Computed values

r2SCAN run on RbLi2As (space group R-3m) finished: volume of the conventional unit cell (hexagonal axes) = 304.4 Å³, number of atoms in the cell = 12, volume per atom = 25.37 Å³
PET-OMAD-S (machine-learned potential) run on Cs4Na2PAs (space group P-6m2) finished: unit cell volume = 299.8 Å³, number of atoms in the cell = 8, volume per atom = 37.47 Å³
r2SCAN+U run on SrV4O9 (space group P4/n) finished: unit-cell volume (28 atoms) = 371.8 Å³
PET-OMat-S (machine-learned potential) run on Al2B2P3N (space group Fmm2) finished: cell volume (Z = 4) = 436.4 Å³
PBEsol run on LiTiPtTl (space group F-43m) finished: volume of the unit cell (16 atoms) = 255.8 Å³
PBEsol run on ordered Ge1.5Si1.5N4 (space group Pm) finished: unit cell volume = 162.0 Å³, number of atoms in the cell = 14, volume per atom = 11.57 Å³
PBEsol run on Ru3GeSi2 (space group P4/mmm) finished: volume of the unit cell (6 atoms) = 76.28 Å³, volume per atom = 12.71 Å³
r2SCAN run on Sn3Pb5O12 (space group P1) finished: unit-cell volume (Z = 1) = 297.6 Å³
PET-MAD-S 1.6 (machine-learned potential) run on SrHfF6 (space group R-3) finished: volume of the unit cell (hexagonal axes, 24 atoms) = 512.0 Å³
r2SCAN run on ordered Cd0.8Hg0.2Te (space group Imm2) finished: unit cell volume = 706.4 Å³, number of atoms in the cell = 20, volume per atom = 35.32 Å³
MACE-MPA-0 (machine-learned potential) run on TiNb (space group Pmmn) finished: unit cell volume (Z = 2) = 70.77 Å³
PBE+D3(BJ) run on 6H-SiC (space group P63mc) finished: cell volume = 124.1 Å³, number of formula units Z = 6
PBEsol run on YLuBiSbO8 (space group C2) finished: unit cell volume = 299.5 Å³, number of formula units Z = 2
LDA run on Y6InAgZn4 (space group I4/mmm) finished: conventional cell volume = 522.4 Å³, number of formula units Z = 2
LDA run on wurtzite ZnPo finished: unit cell volume (4 atoms) = 123.1 Å³
PBEsol run on TaWSi4 (space group P4/nmm) finished: volume of the conventional unit cell (Z = 2) = 166.5 Å³
r2SCAN run on In2GaSb3 (space group I-4m2) finished: unit-cell volume (12 atoms) = 396.9 Å³, volume per atom = 33.08 Å³
PBE run on AgNiAl (space group I4mm) finished: cell volume V = 85.10 Å³, number of formula units Z = 2, volume per atom = 14.18 Å³
r2SCAN run on Cu2GaS3 (space group Cc) finished: conventional cell volume (24 atoms) = 437.3 Å³, volume per atom = 18.22 Å³
MACE-MPA-0 (machine-learned potential) run on Ag6TeO6 (space group R-3) finished: unit cell volume (hexagonal axes) = 598.2 Å³, number of atoms in the cell = 39, volume per atom = 15.34 Å³
PET-MAD-S 1.6 (machine-learned potential) run on CsRbF2 (space group P4/mmm) finished: volume of the unit cell = 99.77 Å³, number of atoms in the cell = 4
r2SCAN+rVV10 run on Sc2Rh5P2 (space group P4/mmm) finished: unit cell volume (Z = 1) = 132.7 Å³
r2SCAN+rVV10 run on SrBeI4 (space group Pnna) finished: cell volume V = 856.8 Å³, number of atoms in the cell = 24, volume per atom = 35.70 Å³
r2SCAN run on Zr3CSe3 (space group P21/m) finished: volume of the unit cell = 280.6 Å³, number of formula units Z = 2
r2SCAN run on SmPO4 (space group P6222) finished: unit cell volume (Z = 3) = 270.2 Å³
MACE-MPA-0 (machine-learned potential) run on Al3InSb2As2 (space group Cmm2) finished: unit-cell volume = 445.7 Å³, number of formula units Z = 2
MS2 run on rock salt RbH (space group Fm-3m) finished: cell volume V = 213.0 Å³, number of formula units Z = 4
PBE run on Hf6Co7Zn16 (space group Fm-3m) finished: volume of the conventional unit cell = 1696 Å³, number of formula units Z = 4
Vashishta (force field) run on coesite (SiO2) (space group C2/c) finished: conventional cell volume = 566.5 Å³, number of atoms in the cell = 48
SevenNet-l3i5 (machine-learned potential) run on ordered Mg0.5Zn0.5O (space group P3m1) finished: cell volume (4 atoms) = 49.31 Å³
r2SCAN run on HfZr2TiO8 (space group I-4) finished: unit cell volume = 264.5 Å³, number of formula units Z = 2, volume per atom = 11.02 Å³
PBEsol run on InGaSbAs (space group P4/nmm) finished: conventional cell volume = 181.6 Å³, number of formula units Z = 2